| formula | space group | functional | bulk modulus [GPa] |
|---|---|---|---|
| ordered ZnTe₀.₂Se₀.₈ | I4̄m2, no. 119 | r2SCAN+rVV10 | 64 |
| TaRbI₆ | F4̄3m, no. 216 | r2SCAN+rVV10 | 12 |